Simulation summary

| formula | symmetry | functional | exothermicity of the O2 uptake reaction [eV per molecule] | first-step gravimetric O2 capacity [%] |
|---|---|---|---|---|
| TlGaSe2 | I4/mcm | r2SCAN+rVV10 | 4.55 | 5.6 |